{"formula": "C12H21ClN2O", "sg": "P-1", "xc": "r2SCAN+rVV10", "unit-cell volume (74 atoms) [Å³]": 623.1}
{"formula": "Be2AlGe2N5", "sg": "P-3m1, trigonal", "xc": "r2SCAN meta-GGA", "cell volume V [Å³]": 92.30, "number of formula units Z": 1, "volume per atom [Å³]": 9.230}
{"formula": "Ti2MoC2N", "sg": "Imm2, orthorhombic", "xc": "DFT (PBEsol)", "volume of the unit cell [Å³]": 117.3, "number of atoms in the cell": 12, "volume per atom [Å³]": 9.772}
{"formula": "K2Cu3P2", "sg": "R-3m, rhombohedral", "xc": "r2SCAN meta-GGA", "volume of the unit cell (hexagonal axes, 21 atoms) [Å³]": 548.5}
{"formula": "HfSiC2", "sg": "P3m1", "xc": "SCAN", "unit cell volume [Å³]": 51.81, "number of atoms in the cell": 4}
{"formula": "Mo4GaPbC2", "sg": "P-6m2, hexagonal", "xc": "r2SCAN-L", "volume of the unit cell [Å³]": 116.0, "number of atoms in the cell": 8, "volume per atom [Å³]": 14.50}
{"formula": "defect chalcopyrite CdIn2Se4", "xc": "PET-MAD-S 1.6+D3(BJ) (machine-learned potential)", "cell volume (Z = 2) [Å³]": 399.5}
{"formula": "rocksalt CdS", "xc": "DFT (PBEsol)", "unit cell volume (8 atoms) [Å³]": 157.9}
{"formula": "HfTiWC", "sg": "P-6m2", "xc": "DFT (PBEsol)", "volume of the unit cell (8 atoms) [Å³]": 118.7, "volume per atom [Å³]": 14.84}
{"formula": "Cu3Au-type Pt3Pb", "xc": "DFT-LDA", "unit cell volume [Å³]": 65.65, "number of formula units Z": 1, "volume per atom [Å³]": 16.41}
{"formula": "tetragonal Heusler Rh2FeSn", "xc": "vdW-DF3-opt2", "unit cell volume [Å³]": 119.1, "number of formula units Z": 2}
{"formula": "ordered Ba0.5Sr0.5F", "sg": "R-3m, rhombohedral", "xc": "DFT (PBEsol)", "conventional cell volume (hexagonal axes) [Å³]": 332.3, "number of atoms in the cell": 12}
{"formula": "BaOs4Sb12 skutterudite", "xc": "r2SCAN meta-GGA", "unit cell volume (34 atoms) [Å³]": 831.0}
{"formula": "NaAg5I6", "sg": "P3m1, trigonal", "xc": "HSE06+D3", "unit cell volume [Å³]": 381.5, "number of formula units Z": 1}
{"formula": "In5GaNP4As", "sg": "R3, rhombohedral", "xc": "HSE06 hybrid DFT", "volume of the unit cell (hexagonal axes, Z = 3) [Å³]": 833.5, "volume per atom [Å³]": 23.15}
{"formula": "LiAlF4", "sg": "P3121", "xc": "r2SCAN+rVV10", "cell volume V (18 atoms) [Å³]": 246.4}